Compound  Space group  Theory  Result
thallium indium telluride TlInTe  P-3m1, trigonal  r²SCAN+rVV10  unit-cell volume (Z = 2) 194.2 Å³
radium barium oxide Ra2BaO3  P-3m1, trigonal  r2SCAN  unit-cell volume 136.6 Å³; number of atoms in the cell 6
barium antimonide BaSb2  P6/mmm, hexagonal  PBE+D3  unit-cell volume 108.4 Å³; number of atoms in the cell 3
In2CuGe2N5  Pna2_1, orthorhombic  r2SCAN  unit-cell volume (Z = 4) 516.8 Å³
claudetite (arsenious oxide)  -  vdW-DF2  unit-cell volume (Z = 4) 355.4 Å³
zirconium molybdenum nitride Zr4MoN4  I4/m, tetragonal  PET-MAD-S 1.6 (machine-learned potential)  unit-cell volume (Z = 2) 230.7 Å³; volume per atom 12.82 Å³
V2CSn MAX phase  -  r2SCAN  unit-cell volume 107.9 Å³; number of formula units Z 2
zinc orthogermanate  R-3, rhombohedral  r2SCAN  unit-cell volume (hexagonal axes) 1673 Å³; number of atoms in the cell 126
CuLaSrBO5  P4bm, tetragonal  PBEsol  unit-cell volume 220.4 Å³; number of atoms in the cell 18
HgBa2Se2F2  P-4m2, tetragonal  HSE06  unit-cell volume (Z = 1) 176.3 Å³
Ti20Pt3Ba24SiO72  P3m1, trigonal  r2SCAN  unit-cell volume (Z = 1) 1590 Å³
ordered SiSe1.5S0.5  C2, monoclinic  SevenNet-l3i5+D3(BJ) (machine-learned potential)  unit-cell volume 288.9 Å³; number of atoms in the cell 12; volume per atom 24.07 Å³
SrCoHgGa2 intermetallic  P4/mmm, tetragonal  SevenNet-0 (machine-learned potential)  unit-cell volume (5 atoms) 111.1 Å³; volume per atom 22.22 Å³
spinel mercury thioindate  -  PBEsol  unit-cell volume (Z = 8) 1289 Å³
MgLa4Zn  P4/mmm  PBEsol  unit-cell volume (6 atoms) 176.0 Å³
LaGdO2S  P3m1  PBE  unit-cell volume (5 atoms) 93.10 Å³
yttrium aluminum oxide Y3AlO6  R3, rhombohedral  r2SCAN  unit-cell volume (hexagonal axes, Z = 3) 378.2 Å³
bcc elemental rhodium  -  r²SCAN-L  unit-cell volume 29.03 Å³; number of atoms in the cell 2; volume per atom 14.52 Å³
hafnium(IV) silicate  F-43m, cubic  PBE  unit-cell volume 555.1 Å³; number of atoms in the cell 24; volume per atom 23.13 Å³
Hf2TiGe2  P4/mbm  PBEsol  unit-cell volume 175.4 Å³; number of formula units Z 2
Cd2HgZn2Te5  I-4m2  r2SCAN  unit-cell volume 650.0 Å³; number of formula units Z 2
TiHfSrBaO6  Pmm2, orthorhombic  PBEsol  unit-cell volume 132.7 Å³; number of formula units Z 1
iron arsenide sulfide  Pmn2_1, orthorhombic  r2SCAN  unit-cell volume (Z = 2) 88.32 Å³
Na2S  Pnma  LDA  unit-cell volume (12 atoms) 241.0 Å³
forsterite (Mg2SiO4)  Pnma  r2SCAN  unit-cell volume (28 atoms) 289.2 Å³
K3RbBr4F4  Amm2, orthorhombic  PBEsol  unit-cell volume 582.0 Å³; number of formula units Z 2
Nb14Zr2Ba3K2O23F2  I4/mmm, tetragonal  r2SCAN  unit-cell volume (92 atoms) 1260 Å³; volume per atom 13.70 Å³
zinc-blende aluminum monophosphide  -  MACE-MPA-0 (machine-learned potential)  unit-cell volume 165.4 Å³; number of formula units Z 4; volume per atom 20.68 Å³
hcp Sr  P63/mmc  PBE  unit-cell volume 110.9 Å³; number of atoms in the cell 2
CoRh3O8  R-3m  r²SCAN+D3(BJ)  unit-cell volume (hexagonal axes, 36 atoms) 397.7 Å³
magnesium gallium sulfide  I-4, tetragonal  r²SCAN+rVV10  unit-cell volume (Z = 2) 305.8 Å³
ZnMn4GeN2  P-6m2, hexagonal  r2SCAN  unit-cell volume 97.84 Å³; number of formula units Z 1